Computed values

## VCoCuBa₃O₈ (space group Cm)
r2SCAN+U results
total spin moment: 3.00 μB per formula unit

## BaPbSiO₆Se (space group P1)
DFT (r2SCAN) results
net moment per formula unit: 0.00 μB

## Cu₂SiSe₃ (space group Cc)
r2SCANh results
magnetic moment: 0.00 μB/formula unit

## CrZn₃CdON₄ (space group P1)
r2SCAN+rVV10 results
magnetic moment per formula unit: 0.00 μB

## BiRhS (space group P213)
r2SCAN+rVV10 results
magnetic moment: 0.00 μB/formula unit

## InAl7As8 (space group F-43m)
r2SCAN+rVV10 results
magnetic moment: 0.00 μB/formula unit

## Cu3Zn3In (space group P3m1)
DFT (r2SCAN) results
total spin moment: 0.00 μB/formula unit

## Ga₈MgK₃ (space group I4̄m2)
DFT-PBEsol results
total magnetic moment: 0.00 μB/formula unit

## PrNi5 (space group P6/mmm)
DFT (r2SCAN) results
remark: 4f moments left out
total spin moment: 1.85 μB/formula unit

## Pt₆La₂Si (space group P4mm)
DFT (LDA) results
total moment μ_tot: 0.00 μB per formula unit

## Ta2Nb3Fe (space group Cm)
DFT (r2SCAN) results
total spin moment: 0.47 μB/formula unit

## TcNpBaO₆ (space group P312)
DFT (r2SCAN) results
total spin moment: 0.00 μB/formula unit